Computed values

r²SCAN predicts that monoclinic Au4Pd3Zn2 in C2/m has an optical dielectric constant (real part, 633 nm) of -7.9 and an Im(ε) at 633 nm of 17.
r²SCAN gives ScMnAl5 in P4/mmm an optical dielectric constant (real part, 633 nm) of -1.1 and an Im(ε) at 633 nm of 20.
r²SCAN gives hexagonal CGaMoV in P63mc an optical dielectric constant (real part, 633 nm) of 10 and an Im(ε) at 633 nm of 14.
r²SCAN gives Ti2PS in R3m an optical dielectric constant (real part, 633 nm) of -5.7 and an Im(ε) at 633 nm of 15.
r²SCAN gives La4Pt5Au2 in P2/m an optical dielectric constant (real part, 633 nm) of 1.6 and an Im(ε) at 633 nm of 10.
r²SCAN predicts that tetragonal BaGePtZn2 in I4mm has an optical dielectric constant (real part, 633 nm) of 1.4 and an Im(ε) at 633 nm of 22.
r²SCAN predicts that monoclinic Ga2Mg2Pt in C2/m has an optical dielectric constant (real part, 633 nm) of -12 and an Im(ε) at 633 nm of 16.
r²SCAN gives orthorhombic Mg5Sc in Cmmm an optical dielectric constant (real part, 633 nm) of -11 and an Im(ε) at 633 nm of 21.
r2SCAN+rVV10 gives Pd5SbSe2 in I4/mmm an optical dielectric constant (real part, 633 nm) of 2.3 and an Im(ε) at 633 nm of 26.
r²SCAN gives Ag2Au8Zn3 in Cmmm an optical dielectric constant (real part, 633 nm) of -17 and an Im(ε) at 633 nm of 10.
r²SCAN gives monoclinic C4NiSr3 in C2/m an optical dielectric constant (real part, 633 nm) of 0.73 and an Im(ε) at 633 nm of 6.7.
r²SCAN gives trigonal In3Mg2Pd4 in P-3m1 an optical dielectric constant (real part, 633 nm) of -2.8 and an Im(ε) at 633 nm of 5.2.
r²SCAN predicts that cubic Ag4MgSr in F-43m has an optical dielectric constant (real part, 633 nm) of -14 and an Im(ε) at 633 nm of 9.1.
r²SCAN gives tetragonal Al2Cu4ScTi in I41/amd an optical dielectric constant (real part, 633 nm) of -0.60 and an Im(ε) at 633 nm of 14.
r²SCAN predicts that hexagonal NbPbS2 in P63/mmc has an optical dielectric constant (real part, 633 nm) of 5.4 and an Im(ε) at 633 nm of 10.
r²SCAN predicts that orthorhombic AuLa2Rh2Si3 in Amm2 has an optical dielectric constant (real part, 633 nm) of 2.1 and an Im(ε) at 633 nm of 14.
r²SCAN gives rhombohedral Cd3Cs2F12Y in R-3m an optical dielectric constant (real part, 633 nm) of 1.3 and an Im(ε) at 633 nm of 0.61.
r²SCAN gives orthorhombic Cu2PdSn in Pmmn an optical dielectric constant (real part, 633 nm) of -7.7 and an Im(ε) at 633 nm of 6.0.
r²SCAN gives monoclinic P6ScY5 in C2/m an optical dielectric constant (real part, 633 nm) of 8.0 and an Im(ε) at 633 nm of 10.
r²SCAN predicts that orthorhombic Cu4La3Zn4 in Immm has an optical dielectric constant (real part, 633 nm) of -10 and an Im(ε) at 633 nm of 15.
r²SCAN predicts that CaMgAgZn in F-43m has an optical dielectric constant (real part, 633 nm) of -16 and an Im(ε) at 633 nm of 5.3.
r²SCAN gives orthorhombic AlFePt in Cmcm an optical dielectric constant (real part, 633 nm) of -7.0 and an Im(ε) at 633 nm of 18.
r²SCAN gives tetragonal CoNi9Ti2 in P4/mmm an optical dielectric constant (real part, 633 nm) of -4.8 and an Im(ε) at 633 nm of 35.
r²SCAN predicts that La2NiGaSi2 in Imm2 has an optical dielectric constant (real part, 633 nm) of 5.8 and an Im(ε) at 633 nm of 16.
r²SCAN gives CaPd2Bi in Pmmn an optical dielectric constant (real part, 633 nm) of -0.62 and an Im(ε) at 633 nm of 18.
r²SCAN gives orthorhombic RuZr3 in Cmcm an optical dielectric constant (real part, 633 nm) of 0.78 and an Im(ε) at 633 nm of 23.
r²SCAN gives tetragonal GaNRuSr2 in P4/mmm an optical dielectric constant (real part, 633 nm) of -10 and an Im(ε) at 633 nm of 13.
r²SCAN predicts that cubic Ag6ClLuO8 in Fm-3m has an optical dielectric constant (real part, 633 nm) of 4.6 and an Im(ε) at 633 nm of 6.8.
r²SCAN gives tetragonal CuMg3Rh2 in P4/mmm an optical dielectric constant (real part, 633 nm) of -11 and an Im(ε) at 633 nm of 17.
r2SCAN+rVV10 gives tetragonal La4Sb5Sc in I4/mmm an optical dielectric constant (real part, 633 nm) of 8.3 and an Im(ε) at 633 nm of 11.
r²SCAN gives orthorhombic C4PZr6 in Cmcm an optical dielectric constant (real part, 633 nm) of 5.8 and an Im(ε) at 633 nm of 15.
r²SCAN predicts that cubic Fe4PdZr in F-43m has an optical dielectric constant (real part, 633 nm) of -5.3 and an Im(ε) at 633 nm of 28.